| formula | space group | method | result |
|---|---|---|---|
| Hf2Ni6Ge | P-3m1 | r2SCAN | maximum ρλ over the transport axes 17.0 ×10⁻¹⁶ Ω m² |
| W2Ta2S5Te3 | P3m1 | rev-vdW-DF2 | mean atomic volume 21 A^3/atom |